First-principles data

With r2SCAN, we obtain for Na6SnSb [P3m1] an average volume per atom of 30.1 A^3/atom.